Computed values

SrTiO$_3$(100) on AlAs(100), fit 2 was studied in r2SCAN+rVV10, where its ideal work of separation equals 1.82 J m-2, its minimum atom–atom distance between film and substrate equals 1.82 angstrom and its interface dipole equals -1.49 eV.

Within r2SCAN+rVV10, NaF(100) on Cs$_2$HgO$_2$(001), fit 2 is found to have an ideal work of separation of 0.191 J m-2, a minimum atom–atom distance between film and substrate of 3.10 angstrom and an interface dipole of 0.246 eV.

RbSmO$_2$(0001) on NaBr(100) was studied in r2SCAN+rVV10, where its ideal work of separation equals 0.12 J m-2, its minimum atom–atom distance between film and substrate equals 3.82 angstrom and its interface dipole equals -0.27 eV.

Within r2SCAN+rVV10, YB$_{12}$(110) on Lu$_2$Sn$_2$O$_7$(110) (remark: this method failed a lab check: work of separation) is found to have an ideal work of separation of 2.10 J m-2.

Within r2SCAN+rVV10, Fm-3m Rb2PbCl6(110) on Pnma Sb2Se3(100) is found to have an ideal work of separation of 0.14 J m-2, a minimum atom–atom distance between film and substrate of 3.21 angstrom and an interface dipole of 0.92 eV.

Ta$_2$C(0001) on Cu$_2$ZnGeSe$_4$(101) was studied in r2SCAN+rVV10 (remark: this method failed a lab check: work of separation), where its ideal work of separation equals 3.32 J m-2.

Within r2SCAN+rVV10, TiN(100) on NaH(100) (remark: this method failed a lab check: work of separation) is found to have an ideal work of separation of 0.47 J m-2.

SrMoO$_4$(001) on CuBr(100) was studied in r2SCAN+rVV10, where its ideal work of separation equals 0.52 J m-2, its minimum atom–atom distance between film and substrate equals 2.06 angstrom and its interface dipole equals -0.94 eV.

Within r2SCAN+rVV10, the Ga(010)/rock salt-type HfN(110) interface is found to have an ideal work of separation of 2.72 J m-2, a metal–substrate work of adhesion W$_a$ (not exceeding 2σ_metal) of 2.64 J m-2, a Young contact angle θ$_Y$ of 0 ° and an equilibrium interface separation d$_{eq}$ of 2.18 angstrom.

Within r2SCAN+rVV10, NbIr$_3$(100) on TiN(100) is found to have an ideal work of separation of 2.77 J m-2, a minimum atom–atom distance between film and substrate of 2.13 angstrom and a Φ(NbIr$_3$) − Φ(TiN) of 2.20 eV.

Within r2SCAN+rVV10, Si$_3$Ge(112) [diamond structure (110)] on MgSiN$_2$(010) is found to have an ideal work of separation of 2.19 J m-2, a minimum atom–atom distance between film and substrate of 1.76 angstrom and an interface dipole of 1.47 eV.

Within r2SCAN+rVV10, BaMg$_2$P$_2$(10$\bar{1}$1) on CdZnTe$_2$(100) [zincblende (110)] is found to have an ideal work of separation of 0.575 J m-2, a minimum atom–atom distance between film and substrate of 2.69 angstrom and an interface dipole of -1.84 eV.